First-principles data

GaSnZn (space group I4mm) by r2SCAN meta-GGA => reflectance (λ = 450 nm) 91 %, reflectance (λ = 550 nm) 90 %, reflectance (λ = 633 nm) 91 %, reflectance (λ = 650 nm) 91 %